formula & space group & method & remark & result \\
\hline
C4HBr2NO2 & P21/c, No. 14 & r²SCAN+rVV10 shifted to the HSE06 gap & - & direct absorption edge (α = 1 μm⁻¹) 2.97 eV; computed offset of the absorption onset above the band gap 0.01 eV; direct absorption edge (α = 10 μm⁻¹) 3.33 eV; direct contribution to the absorption coefficient at 589 nm 0.00 per μm; ideal solar cell efficiency for a 0.5 μm thick absorber with direct absorption only 4.9 % \\
Cu3NiSe4 & P-43m, No. 215 & AM05 & - & cell volume per atom 19.4 Å^3/atom \\
orthorhombic Ca2Si & Pnma & r²SCAN + spin-orbit coupling & The undoped crystal's own electrons and holes change the coefficient by 10 μV/K or more up to 10¹⁸ per cm³ at 600 K and up to 10¹⁹ at 900 K, and the second set's often at heavier doping and lower temperature too. Those values, of which some even have their sign reversed, hang on the gap, and on giving electrons and holes the same relaxation time. r2SCAN usually makes a gap too narrow. HSE06 gives these bands a gap of 0.71 eV & intrinsic electrical conductivity in the c direction divided by the relaxation time at 300 K 1.9e-05 ×10¹⁸ per Ω m s; intrinsic electrical conductivity in the c direction divided by the relaxation time at 600 K 0.011 ×10¹⁸ per Ω m s; intrinsic electrical conductivity in the c direction divided by the relaxation time at 900 K 0.15 ×10¹⁸ per Ω m s \\
Tl2Pb2US6 & C2/m & r²SCAN+rVV10 & - & U 6d orbital occupancy per atom 2.9; U 5f orbital occupancy per atom 2.8; band center ε_5f − E_VBM of occupied U states -0.95 eV; S 3p orbital occupancy per atom 4.4; band center ε_3p − E_VBM of occupied S states -1.72 eV \\
BW2 & I4/mcm, No. 140 & optB88-vdW & - & N(E) within ~0.2 eV of EF 0.576 states/eV per atom \\
Hf3ZrPd4Cu4In4 & P-43m & PET-MAD-S 1.6 (machine-learned potential) & - & Hill shear modulus 49.60 GPa; VRH Young's modulus 132.1 GPa; highest Gamma-point phonon wavenumber of the calculated cell 198.5 1/cm; mixing energy relative to ZrPdCuIn and HfPdCuIn in the F-43m structure -1.031 meV per atom; Poisson's ratio from the Hill-averaged bulk and shear moduli 0.332; polycrystalline longitudinal elastic wave velocity vl 4.267 km/s \\
MgTiIn & Pmmn & r2SCAN & - & N(EF) 0.41 per eV per atom \\
YScRuPd & F-43m & r2SCAN & - & average partial charge on yttrium by Bader partitioning 1.58 e; average partial charge on scandium by Bader partitioning 1.54 e; average partial charge on ruthenium by Bader partitioning -1.68 e; average partial charge on palladium by Bader partitioning -1.43 e \\